Calculated properties

ZnMnPb₂O₄ [#123] | PBE (remark: not the ground state) | unit cell volume (Z = 1) 125.5 Å³ | volume per atom 15.69 Å³
BiAgP₂Se₆ [#148] | revTPSS | unit cell volume (hexagonal axes) 1640 Å³ | number of formula units Z 6
NiCo₄Ir₃ [#99] | PBEsol | unit cell volume 94.53 Å³ | number of formula units Z 1
Hg₂SiS₄ [#121] | PBEsol | unit cell volume (14 atoms) 337.2 Å³
Sn₃AgCa [#107] | PBEsol | unit cell volume (Z = 2) 267.6 Å³
zinc-blende GaP [F-43m] | PBEsol | unit cell volume 160.9 Å³ | number of formula units Z 4 | volume per atom 20.11 Å³
AsSe (arsenic monoselenide) [#12] | r2SCAN+rVV10 | unit cell volume 213.8 Å³ | number of formula units Z 4
hemimorphite (Zn₄Si₂O₇(OH)₂·H₂O) | r2SCAN | unit cell volume (Z = 2) 459.6 Å³